Simulation summary

strontium yttrium oxide (SrY2O4) (Fd-3m) / HSE06+BSE / n at 589 nm including e–h interaction: 1.946
beryllium magnesium selenide (BeMg3Se4) (I-42m) / G0W0+BSE / n at 589 nm including e–h interaction: 2.314
lanthanum lutetium aluminum oxide (LaLuAl2O6) (P4/mmm), at 6 GPa / HSE06+BSE / n at 589 nm including e–h interaction: 2.163
Li2H6PtO6 (P-3), -2.25% biaxial strain in the (0001) plane, other dimensions held / G0W0+BSE / n at 589 nm including e–h interaction: 1.835
yttrium oxyselenide (Y2O2Se) (P-3m1) / HSE06+BSE / n at 589 nm including e–h interaction: 2.357
calcium bromide (CaBr2) (Fm-3m) / HSE06+BSE / n at 589 nm including e–h interaction: 2.077
orthorhombic BeSiN2 (Pna21), at 5 GPa / HSE06+BSE / n at 589 nm including e–h interaction: 2.153
BaSrHf2O6 (R3), at 10 GPa / HSE06+BSE / n at 589 nm including e–h interaction: 2.056
B1 aluminum nitride, -3.6% biaxial strain in the (001) plane / HSE06+BSE / n at 589 nm including e–h interaction: 2.344 [lab value: unstrained AlN (phase not stated): refractive index 2.2 (visible light)]
potassium strontium rhodium hydride (KSrRhH6) (F-43m), +1% biaxial strain in the (110) plane / HSE06+BSE / n at 589 nm including e–h interaction: 2.119
wurtzite MgSe (P63mc), -0.75% biaxial strain in the (11-20) plane / HSE06+BSE / n at 589 nm including e–h interaction: 2.435 [lab value: unstrained MgSe (rock salt, Fm-3m): refractive index 2.44 (at 589 nm)]
hafnium oxide (HfO2) (P4_2/nmc) / HSE06+BSE / n at 589 nm including e–h interaction: 2.300 [lab value: HfO2 (phase not stated): refractive index 1.95 (infrared)]
beta-silicon nitride, +1% uniaxial strain along [0001] / HSE06+BSE / n at 589 nm including e–h interaction: 2.093 [lab value: unstrained Si3N4 (β, P63/m): refractive index 2.05 (at 589 nm, least principal value)]
SiGe3N4O2 (P1) / G0W0+BSE / n at 589 nm including e–h interaction: 1.910
strontium gallium oxide (SrGa4O7) (C2/c), +1.5% uniaxial strain along [010] / HSE06+BSE / n at 589 nm including e–h interaction: 1.835